{"formula": "rhombohedral ZrSiC2", "sg": "R3m", "xc": "HSE06@PBE", "calculated band gap [eV]": 1.81}
{"formula": "tetragonal magnesium tin nitride", "sg": "P41212", "xc": "r²SCAN", "energy of formation [eV/atom]": -0.46}
{"formula": "RbPt4Ge2", "sg": "R-3m", "xc": "r²SCAN", "net moment [μB/atom]": 0.00}
{"formula": "CsCl-type HgLa (110) surface", "sg": "Pm-3m", "case": "slab thickness = 13.8 Å", "xc": "GGA-PBE", "work function [eV]": 3.14}
{"formula": "Si2CGe", "sg": "I-42d", "xc": "r²SCAN", "calculated widest gap near the Fermi level [eV]": 0.733, "calculated gap between filled and empty levels [eV]": 0.733}
{"formula": "tetragonal WVSr2O6", "sg": "I4/m", "xc": "r²SCAN", "largest atomic moment [μB]": 1.72, "magnetisation [T]": 0.00, "size of the spin polarisation at Fermi level [%]": 0.0, "lead of parallel spins over the best other order [meV per magnetic atom]": -171}
{"formula": "Sr5Sb3O12", "sg": "P-1", "xc": "TPSS", "remark": "doubtful: it includes the strain energy of another functional's geometry", "energy of formation [eV/atom]": -2.30}
{"formula": "GaAlNP", "sg": "Pmm2", "xc": "r²SCAN", "lowest optical phonon at the zone centre (negative if imaginary) [cm⁻¹]": 155.6}
{"formula": "cubic CrW3", "sg": "Pm-3n", "xc": "GGA-PBE", "energy of formation [eV/atom]": 0.11}
{"formula": "rhombohedral GaScN2", "sg": "R-3m", "xc": "GGA-PBEsol", "calculated smallest direct gap [eV]": 2.824}
{"formula": "rhombohedral Hf2PbBaO6", "sg": "R3m", "xc": "GGA-PBE", "density [g/cm³]": 8.92, "energy above competing phases [meV/atom]": 9, "cohesive energy [eV/atom]": 6.55}
{"formula": "rhombohedral sodium indate", "sg": "R-3m", "xc": "PET-OMAD-S (machine-learned potential)", "remark": "without LO-TO splitting", "top optical phonon [cm-1]": 466}